Computed values

According to PBEsol, Ti₂MoPd [P4/mmm] has a cell volume V (Z = 1) of 61.00 Å³.

At the r²SCAN level, InB₆As₇ [R3] shows a cell volume V (hexagonal axes, 42 atoms) of 646.0 Å³.